First-principles data

| formula | space group | method | result |
|---|---|---|---|
| TlNbB2O6 | Pmn2_1, orthorhombic | r2SCAN+rVV10 | calculated band gap E_g 3.80 eV |
| cubic Cs3AlF6 | Fm-3m | DFT-HSE06 | calculated direct band gap 8.59 eV |